Simulation summary

cubic Ca$_4$O$_3$ (P$\bar{4}$3m) / AM05 / unit cell volume (7 atoms) 146.6 Å³ / volume per atom 20.94 Å³
orthorhombic Al$_3$Gd$_2$Si$_4$ (Cmce) / r2SCAN / unit cell volume (36 atoms) 661.0 Å³ / volume per atom 18.36 Å³
orthorhombic BiLi$_9$Sb$_2$ (Immm) / r2SCAN / unit cell volume 430.5 Å³ / number of formula units Z 2 / volume per atom 17.94 Å³
cubic GaNi$_2$O$_4$ (Fd$\bar{3}$m) / r²SCAN+U / unit cell volume 556.1 Å³ / number of formula units Z 8
L12 AuAg$_3$ / PET-OMAD-S (machine-learned potential) / unit cell volume 66.59 Å³ / number of atoms in the cell 4
orthorhombic Ga$_2$Cd$_5$Sb$_2$S$_5$ (Imm2) / r²SCAN+rVV10 / unit cell volume (28 atoms) 725.2 Å³ / volume per atom 25.90 Å³
cubic AlZnPdLu (F$\bar{4}$3m) / MACE-MPA-0 (machine-learned potential) / unit cell volume (Z = 4) 281.0 Å³
trigonal Zn$_2$Hg$_4$S$_3$Se$_3$ (P3m1) / PBEsol / unit cell volume 298.4 Å³ / number of formula units Z 1 / volume per atom 24.87 Å³
trigonal Hg$_3$STe$_2$ (P3m1) / LDA / unit cell volume (6 atoms) 183.1 Å³ / volume per atom 30.51 Å³
hexagonal Al$_5$Rh (P$\bar{6}$2m) / optB88-vdW / unit cell volume 92.49 Å³ / number of formula units Z 1
rhombohedral BiLiO$_2$ (R$\bar{3}$m) / BLYP / unit cell volume (hexagonal axes) 173.6 Å³ / number of formula units Z 3 / volume per atom 14.47 Å³
orthorhombic Pd$_4$Nb$_3$Si$_4$ (Immm) / r²SCAN+rVV10 / unit cell volume 332.9 Å³ / number of atoms in the cell 22
hexagonal GaKGe (P6$_3$/mmc) / PBEsol / unit cell volume (Z = 2) 165.0 Å³
monoclinic Mn$_7$K$_2$S$_8$ (C2) / r2SCAN / unit cell volume (Z = 2) 873.1 Å³
tetragonal Cd$_2$SSe (I$\bar{4}$2d) / PET-MAD-S 1.6 (machine-learned potential) / unit cell volume (16 atoms) 432.3 Å³
tetragonal ZnSnPb$_2$Te$_4$ (P4/mmm) / PET-MAD-S 1.6 (machine-learned potential) / unit cell volume (8 atoms) 255.5 Å³
tetragonal BeLiAs (P4/nmm) / HSEsol / unit cell volume (6 atoms) 84.48 Å³
NpOs2Si2 (I4/mmm) / PBEsol / unit cell volume (10 atoms) 162.4 Å³
rhombohedral ZnCdS$_2$ (R3m) / PET-MAD-S 1.6+D3(BJ) (machine-learned potential) / unit cell volume (hexagonal axes) 528.1 Å³ / number of formula units Z 6 / volume per atom 22.00 Å³
Pb4S2SeTe (Cm) / PBEsol / unit cell volume 548.0 Å³ / number of formula units Z 2 / volume per atom 34.25 Å³
GaAlAs2 (P4/mmm) / r²SCAN+rVV10 / unit cell volume (4 atoms) 73.74 Å³
trigonal Al$_2$InBP$_4$ (P3m1) / r2SCAN / unit cell volume (8 atoms) 156.6 Å³
tetragonal CaSrBaH$_4$Cl$_2$ (P4/nmm) / r2SCAN / unit cell volume 338.9 Å³ / number of atoms in the cell 18 / volume per atom 18.83 Å³
tetragonal Sn$_3$Ca$_5$ (I4/mcm) / r2SCAN / unit cell volume (Z = 4) 1024 Å³
monoclinic NaCs$_3$Fr$_2$H$_6$ (Cm) / HSE06 / unit cell volume 727.5 Å³ / number of formula units Z 2
monoclinic AgF$_3$ (silver trifluoride) (C2/m) / rev-vdW-DF2 / unit cell volume (Z = 4) 238.0 Å³ / volume per atom 14.87 Å³
In5Sb4Bi (Imm2) / MACE-MPA-0 (machine-learned potential) / unit cell volume (20 atoms) 734.5 Å³ / volume per atom 36.72 Å³
TaNbV2C2 (P3m1) / PBEsol / unit cell volume 73.26 Å³ / number of formula units Z 1
CsSr2PuO5 (Immm) / r2SCAN / unit cell volume 327.4 Å³ / number of atoms in the cell 18 / volume per atom 18.19 Å³
Na4AsBr (I4/mmm) / vdW-DF-C09 / unit cell volume (Z = 2) 337.2 Å³
tetragonal Bi$_2$SnZn (I$\bar{4}$2d) / PBEsol / unit cell volume (16 atoms) 546.0 Å³
MnSi2O5 (C2/c) / r²SCAN+U / unit cell volume 311.0 Å³ / number of formula units Z 4